Calculated properties

formula & space group & theory & result \\
\hline
BaCaCdP$_2$ & Cmc2$_1$ & r2SCAN & cell volume V (20 atoms) 532.6 Å³ \\
CaAlPO & P63mc & r2SCAN & unit cell volume 140.3 Å³; number of formula units Z 2; volume per atom 17.54 Å³ \\
Cd$_2$Mg$_3$ZnO$_6$ & P1 & MACE-MPA-0 (machine-learned potential) & conventional cell volume (12 atoms) 164.5 Å³ \\
Rb2ZnGeS4 & I-42m & r2SCAN & unit cell volume 404.9 Å³; number of atoms in the cell 16; volume per atom 25.30 Å³ \\
MgAgBi & P4/nmm & PET-MAD-S 1.6 (machine-learned potential) & conventional cell volume (6 atoms) 141.6 Å³; volume per atom 23.60 Å³ \\
fluorite-type PtSn2 & Fm-3m & PBE & unit cell volume (12 atoms) 280.3 Å³ \\
Sc2MgZrC & P4/mmm & r2SCAN & cell volume 97.30 Å³; number of formula units Z 1; volume per atom 19.46 Å³ \\
LiMgH3 & R-3 & PET-OMat-S+D3(BJ) (machine-learned potential) & unit cell volume (hexagonal axes, 30 atoms) 269.4 Å³ \\